First-principles data

According to DFT (r2SCAN), Ge₂O₃F₂ (P1̄, No. 2) has an energy above hull of 89 meV/atom, a cohesive energy of 4.56 eV/atom and a density of 5.62 g/cm³.
At the DFT (r2SCAN) level, Ti2PdAg (Fm-3m) shows a density of states within about 0.2 eV of the Fermi level of 0.977 states/eV per atom, a mean Fermi velocity of 3.165 10⁵ m/s, a spin polarisation near the Fermi level of 31.74 % and a largest spin moment on one atom of 0.951 μB.
At the DFT (r2SCAN) level, Sc4Ir3Zn (R-3m) shows a mean Bader charge (Sc) of 1.60 e, a mean Bader charge (Ir) of -1.95 e and a mean Bader charge (Zn) of -0.53 e.
According to DFT (r2SCAN), the potassium calcium plutonium oxide K₄CaPu₃O₁₂ (Im3̄m, No. 229) has a bulk modulus of 102 GPa.
According to DFT (r2SCAN), Ba3Mg2Ag2Au4 (P-3m1) has a mean Bader basin volume (Ba) of 28.0 Å³, a mean Bader basin volume (Mg) of 10.3 Å³, a mean Bader basin volume (Ag) of 26.1 Å³ and a mean Bader basin volume (Au) of 39.9 Å³.
At the DFT (r2SCAN) level, the manganese iron silicide Mn₂FeSi (F4̄3m, No. 216) shows a colour CIELAB (L*) of 78, a colour CIELAB (a*) of -2, a colour CIELAB (b*) of 3 and a colour CIELAB (C*) of 4.
According to r²SCAN+rVV10, the YbPd(110) [Pm3̄m]/Al(110) [Fm3̄m] interface has a work of separation of 2.46 J/m², a shortest distance across of 2.52 Å and a contact potential of -0.924 eV.
According to TM, the calcium lanthanum telluride Ca₆LaTe₈ (I4/mmm, No. 139) has a density of states within about 0.4 eV of the Fermi level of 0.398 states/eV per atom.
At the DFT (r2SCAN) level, the Li-Pd-Sn compound Li₃Pd₂Sn (Fddd, No. 70) shows a resistivity times mean free path along worst axis of 20.9 ×10⁻¹⁶ Ω m².
According to DFT (r2SCAN), the Sr-Ag-Sn compound Sr₅Ag₂Sn (I4/mcm, No. 140) has a calculated band gap with spin-orbit coupling of 0.00 eV.
At the DFT (r2SCAN) level, the Cu 2p core level of stannite-type Cu₂CdSnTe₄ (reference: copper, in space group 225) shows a binding energy from the valence band top of 932.63 eV, a binding energy shift of -0.07 eV, an initial state part of the shift of -0.88 eV and a screening part of the shift of 0.81 eV.
According to vdW-DF3-opt2, cesium nitrite (Amm2, No. 38) has a lowest optical phonon at the zone centre (negative if imaginary) of 67.84 cm⁻¹.